First-principles data

* As2Te2S (P-1, no. 2), at a temperature of 600 K: r2SCAN+rVV10 lattice thermal conductivity within one 100 nm grain (a) 0.44 W/(m K), lattice thermal conductivity within one 100 nm grain (b) 0.54 W/(m K), lattice thermal conductivity within one 100 nm grain (c) 0.34 W/(m K)
* chalcopyrite MgSnSb2, at a temperature of 300 K: r2SCAN+rVV10 lattice thermal conductivity within one 100 nm grain (a) 2.9 W/(m K), lattice thermal conductivity within one 100 nm grain (b) 2.9 W/(m K), lattice thermal conductivity within one 100 nm grain (c) 2.8 W/(m K)